monoclinic Na2CoHfO4 (No. 12) by PBEsol => conventional cell volume (16 atoms) 180.2 Å³, volume per atom 11.26 Å³
tetragonal Ta4ZnB (No. 124) by r2SCAN => conventional cell volume (12 atoms) 180.5 Å³, volume per atom 15.04 Å³
cubic LaSnAlTiO6 (No. 216) by PBEsol => conventional cell volume (Z = 4) 450.8 Å³
cubic LaYAgZn (No. 216) by r2SCAN => conventional cell volume 406.2 Å³, number of formula units Z 4
TaMo2C3 (P63/mmc) by PBEsol => conventional cell volume 125.9 Å³, number of formula units Z 2
cubic AlNbO4 (No. 216) by PBEsol => conventional cell volume (Z = 4) 568.0 Å³
trigonal PbSi11 (No. 156) by r2SCAN+SOC => conventional cell volume 257.2 Å³, number of formula units Z 1, volume per atom 21.43 Å³
4H-SiC (No. 186) by GFN1-xTB (tight binding) => conventional cell volume (8 atoms) 90.36 Å³, volume per atom 11.30 Å³
MgCu4Al (F-43m) by r2SCAN => conventional cell volume (Z = 4) 320.2 Å³
orthorhombic Lu2TiO5 (No. 63) by HSE06 => conventional cell volume 444.8 Å³, number of atoms in the cell 32
trigonal La2Au6Tl (No. 164) by vdW-DF3-opt2 => conventional cell volume (Z = 1) 205.6 Å³
rhombohedral Ba2PbNb2O8 (No. 166) by HSE06 => conventional cell volume (hexagonal axes, Z = 3) 668.4 Å³, volume per atom 17.14 Å³
rhombohedral ZnPtP2 (No. 160) by PBEsol => conventional cell volume (hexagonal axes, Z = 3) 227.6 Å³, volume per atom 18.97 Å³
tetragonal Ba4CuAgAu2O8 (No. 139) by MACE-MPA-0 (machine-learned potential) => conventional cell volume 588.8 Å³, number of atoms in the cell 32
monoclinic HfTi3Si4 (No. 6) by PBEsol => conventional cell volume 120.8 Å³, number of formula units Z 1
tetragonal Ba3CdO (No. 140) by r2SCAN+rVV10 => conventional cell volume (Z = 4) 654.6 Å³